DFT results

| crystal | space group | functional | result |
|---|---|---|---|
| intermetallic Hf<sub>2</sub>Rh<sub>5</sub>Sn | Pbam | r2SCAN | nearest neighbours (Rh–Sn) 2.67 Å; nearest neighbours (Hf–Rh) 2.69 Å |
| CaCrO<sub>2</sub>I | C2/m | r2SCAN+U | nearest neighbours (Cr–O) 1.88 Å; nearest neighbours (Ca–O) 2.25 Å; nearest neighbours (Ca–I) 3.12 Å |
| K2U2HfTe6 | C2/m | r2SCAN+rVV10 | nearest neighbours (Hf–Te) 2.92 Å; nearest neighbours (U–Te) 3.14 Å; nearest neighbours (K–Te) 3.46 Å |
| silver protactinium chloride Ag<sub>6</sub>PaCl<sub>12</sub> | R-3 | r2SCAN+rVV10 | nearest neighbours (Pa–Cl) 2.55 Å; nearest neighbours (Ag–Cl) 2.57 Å |
| Ca2Zn4GaAl3 | P-4m2 | r2SCAN | nearest neighbours (Zn–Al) 2.50 Å; nearest neighbours (Zn–Ga) 2.59 Å; nearest neighbours (Ca–Zn) 3.18 Å |
| Pu<sub>4</sub>C<sub>2</sub>Cl<sub>5</sub> | Immm | r2SCAN | nearest neighbours (C–C) 1.41 Å; nearest neighbours (Pu–C) 2.29 Å; nearest neighbours (Pu–Cl) 2.86 Å |
| SbI<sub>5</sub>Cl<sub>6</sub> | P-1 | r2SCAN+rVV10 | nearest neighbours (Sb–Cl) 2.36 Å; nearest neighbours (I–I) 2.74 Å |
| intermetallic MgIr<sub>4</sub>Ga<sub>3</sub> | R-3m | r2SCAN | nearest neighbours (Ir–Ga) 2.55 Å; nearest neighbours (Mg–Ir) 2.65 Å |